According to PET-OMAD-S (machine-learned potential), GaLiSiSe4 [I-4, no. 82] has a unit cell volume (14 atoms) of 338.0 Å³.
According to r²SCAN+rVV10, BiBa3O3I3 [P2_1/m, no. 11] has a cell volume V (Z = 2) of 623.0 Å³.
At the PET-OMat-S (machine-learned potential) level, Ni2Co4WTi [Pmm2, no. 25] shows a cell volume (8 atoms) of 92.84 Å³ and a volume per atom of 11.60 Å³.
At the r²SCAN+rVV10 level, RhPrI [P-3m1, no. 164] shows a unit cell volume of 184.7 Å³ and a number of atoms in the cell of 6.
According to r²SCAN, Ca2LuWO6 [C2/m] has a volume of the conventional unit cell of 255.9 Å³ and a number of formula units Z of 2.
According to GGA-PBEsol, Cu2CdSiO4 [Ama2] has a cell volume (Z = 4) of 379.8 Å³.
At the LDA level, In3AlO6 [R3] shows a conventional cell volume (hexagonal axes) of 340.2 Å³, a number of atoms in the cell of 30 and a volume per atom of 11.34 Å³.
At the LAK level, CoIrRu [P3m1, no. 156] (remark: doubtful) shows a unit cell volume (Z = 2) of 81.89 Å³.
According to SevenNet-l3i5 (machine-learned potential), CdBaO2 [R-3m, no. 166] has a unit cell volume (hexagonal axes) of 207.7 Å³ and a number of atoms in the cell of 12.
According to r²SCAN+rVV10, In2Ge2Te5 [P1] has a unit cell volume (Z = 6) of 1720 Å³ and a volume per atom of 31.86 Å³.
At the r²SCAN level, ZrNiGe [P-62m] shows a cell volume V of 140.1 Å³ and a number of formula units Z of 3.
At the r²SCAN level, Cd3Sc [P6_3/mmc, no. 194] shows a cell volume V (8 atoms) of 169.2 Å³.
According to PET-OMat-S (machine-learned potential), RuLa2LiO6 [P2_1/c, no. 14] (remark: not the ground state) has a unit cell volume (Z = 2) of 252.1 Å³ and a volume per atom of 12.61 Å³.
According to GGA-PBEsol, K2Pb2AsSb [P3m1] has a unit cell volume of 209.4 Å³ and a number of formula units Z of 1.
At the r²SCAN level, Nb5S4 [I4/m] shows a conventional cell volume (18 atoms) of 311.2 Å³.
According to PET-OMAD-S (machine-learned potential), Al2In5N3P4 [R3m, no. 160] has a volume of the unit cell (hexagonal axes, 42 atoms) of 818.1 Å³.
According to r²SCAN, YAgSb2 [P4/nmm] has a unit cell volume (8 atoms) of 197.0 Å³.
At the GGA-PBEsol level, GaCs3O3 [C2/m, no. 12] shows a unit cell volume of 633.1 Å³ and a number of formula units Z of 4.
At the r²SCAN level, ZnPt6Co [P4/mmm, no. 123] shows a conventional cell volume of 116.9 Å³, a number of formula units Z of 1 and a volume per atom of 14.61 Å³.
According to r²SCAN+rVV10, KZr2Te4 [C2/m] has a cell volume of 486.2 Å³, a number of atoms in the cell of 14 and a volume per atom of 34.73 Å³.
At the r²SCAN+rVV10 level, ThSiTe [P-3m1, no. 164] shows a volume of the unit cell (6 atoms) of 172.4 Å³ and a volume per atom of 28.73 Å³.
According to GGA-PBE, rocksalt barium telluride has a unit cell volume (8 atoms) of 352.0 Å³.
At the r²SCAN+U level, RaSr3Mn4O12 [P-6m2] shows a unit cell volume (20 atoms) of 243.4 Å³.
At the PET-OMat-S+D3(BJ) (machine-learned potential) level, P2S [P21/m] shows a unit-cell volume of 112.1 Å³ and a number of atoms in the cell of 6.